Calculations on Hf4BiN2 (R-3m) with HSE06+D3 yield a ρ of 13.95 g/cm³ and an energy above the convex hull of competing phases of 186 meV atom⁻¹.
With r2SCAN+U, we obtain for KMnHP3O10 (P-1) a depth of the other spin channel's band edge below the valence band maximum of 0.87 eV and an absolute difference between majority- and minority-spin CBM energies of 2.17 eV.
Calculations on AgCu2Al (No. 59) with PBEsol+D3(BJ) (remark: doubtful: it includes the strain energy of another functional's geometry) yield a heat of formation of -0.10 eV per atom.
Calculations on ordered Hg0.5Zn0.5Te (No. 115) with HSE06 + SOC yield an intrinsic a-axis conductivity normalised by the relaxation time τ at 600 K of 0.0032 ×10¹⁸ per Ω m s, an intrinsic a-axis conductivity normalised by the relaxation time τ at 900 K of 0.054 ×10¹⁸ per Ω m s, a ratio of c-axis electrical conductivity to relaxation time at 600 K without doping of 0.0026 ×10¹⁸ per Ω m s and a ratio of c-axis electrical conductivity to relaxation time at 900 K without doping of 0.046 ×10¹⁸ per Ω m s.
With DFT (PBE), we obtain for B1 CrN (remark: the same as without the splitting, since it is a metal in PBE) a highest Γ phonon frequency (with NAC) of 524 cm^-1.
Calculations on CS2 (No. 136) (at 2 gigapascals) with DFT-LDA yield a lowest zone-centre optic mode frequency (negative when imaginary) of 82.60 cm^-1.
With HSE06 hybrid DFT, we obtain for diffusion of the Fe_Al-V_Al complex in zinc-blende AlAs (q = -3, unpaired electrons: 5) a 3D migration barrier of 1.73 eV and an energy of the highest-lying transition state in which the impurity atom moves of 0.77 eV.
With r2SCAN meta-GGA, we obtain for YSc3Ga4 (No. 123) a N(EF) of 0.42 per eV per atom.
With HSE06 hybrid DFT, we obtain for the Zn_i⁰ defect in ordered Mg0.25Cd0.25Zn0.5Se (No. 156) (32 atoms per supercell) a theoretical max. energy gap near EF of 0.733 eV and a theoretical E_LUMO − E_HOMO of 0.733 eV.
With r2SCAN+rVV10, we obtain for RbBr2Cl (R3m) an energy offset between the first and second valence bands of 0.00 eV.
With r2SCAN meta-GGA, we obtain for MgFe2Al10 (No. 63) a heat of formation of -0.12 eV per atom.
With r2SCAN meta-GGA, we obtain for Cu2HfIn (111) (No. 225) (terminated by a half layer of In over Cu) a direction-averaged surface stress (tensile positive) of 2.5 N/m.
With r2SCAN+rVV10, we obtain for AgZrCl5 (C2/c) a Zr–Cl nearest-neighbor distance of 2.40 Å and an Ag–Cl nearest-neighbor distance of 2.48 Å.
Calculations on silver gallium selenide (110) covered by tantalum monoboride (010) with r2SCAN+rVV10 yield a shortest distance across the interface of 2.50 Å and an interface dipole Δ of -0.52 eV.
Calculations on V2Ru (No. 139) with DFT-LDA yield a lowest zone-centre optic mode frequency (negative when imaginary) of 200.0 cm^-1.
Calculations on CsPmMgTe3 (No. 11) with r2SCAN+rVV10 (remark: 4f levels left out) yield a theoretical smallest valence-to-conduction band separation at the same k-point of 1.92 eV, a theoretical band-gap energy (incl. SOC) of 1.65 eV and a theoretical direct band gap with SOC of 1.65 eV.
With r2SCAN meta-GGA, we obtain for Ag5BiF8 (No. 119) an electron occupation of the 4d subshell per silver atom of 9.9, a normalized first moment of the occupied Ag 4d projected density of states about the VBM of -1.40 eV, an electron occupation of the 6s subshell per bismuth atom of 1.9, a normalized first moment of the occupied Bi 6s projected density of states about the VBM of -8.05 eV, an electron occupation of the 6p subshell per bismuth atom of 0.9 and a normalized first moment of the occupied Bi 6p projected density of states about the VBM of -5.06 eV.
With r2SCAN+rVV10, we obtain for Rb2LiGaAs2 (No. 72) a C11 of 58.9 GPa, a C12 of 16.5 GPa, a C13 of 4.3 GPa, a C22 of 38.7 GPa, a C23 of 14.8 GPa and a C33 of 66.8 GPa.
With rev-vdW-DF2, we obtain for LaPdHg (10-10) (No. 189) (13.4 Å thick) (remark: doubtful: it includes the strain energy of another functional's geometry) a surface energy of 1.24 J m-2.
Calculations on KOs(PO4)2 (No. 148) with r2SCAN meta-GGA yield an absolute local spin moment on Os including SOC of 1.29 Bohr magnetons.
Calculations on MoOCl4 (No. 79) with SevenNet-0+D3(BJ) (machine-learned potential) (remark: doubtful) yield an atomic volume of 22.3 Å³ per atom.
Calculations on AuSnSb2 (100) (No. 65) (8.8 Å thick) with DFT (PBEsol) (remark: doubtful) yield an average DOS within approximately ±0.2 eV of the Fermi level of 0.765 states/eV per atom.
With r2SCAN meta-GGA, we obtain for Na4Ce3SnS8 (R-3m) a saturation magnetisation μ_0M_s of 0.020 T and a spin polarisation at the Fermi level of 30 %.
With DFT (PBEsol), we obtain for Ti3GeO8 (No. 115) a lowest zone-centre optic mode frequency (negative when imaginary) of 66.33 cm^-1, an average κL at 300 K of 9.081 W m-1 K-1, an in-plane (⊥ c) lattice thermal conductivity at 300 K of 11.18 W m-1 K-1, a phonon thermal conductivity along the c-axis at 300 K of 4.886 W m-1 K-1 and a direction-averaged lattice contribution to the thermal conductivity at 300 K with every element isotopically pure of 9.136 W m-1 K-1.